Computed values

compound  symmetry  case  method  remark  unpaired-spin count for q = 0  unpaired-spin count for q = -1  unpaired-spin count for q = -2
orthorhombic Ca2 O4 Ti1  Pnma, orthorhombic  V_Ca, site at 0 0 0, multiplicity 4, Wyckoff letter a  r2SCAN with HSE06 band edges  further charges may be stable  2  1  0.00